Computed values

compound  space group  functional  result
tungsten bronze Nb4ZrBa3O15  P4bm  r2SCAN meta-GGA  energy above the hull (EAH) 30 meV per atom; cohesive energy 6.69 eV atom⁻¹; D_calc 5.67 g/cc
Fe4P3O15H3  C2/c  r2SCAN+U  energy above the hull (EAH) 0.0 meV per atom; D_calc 3.50 g/cc
Ca2ScPaS6  P21/c  r2SCAN meta-GGA  energy above the hull (EAH) 11 meV per atom; cohesive energy 5.37 eV atom⁻¹; D_calc 3.91 g/cc; SOC-corrected formation energy -2.149 eV atom⁻¹
Hg3AsS4Br  P63mc  r2SCAN meta-GGA  energy above the hull (EAH) 8 meV per atom; cohesive energy 2.22 eV atom⁻¹; D_calc 6.26 g/cc; SOC-corrected formation energy -0.293 eV atom⁻¹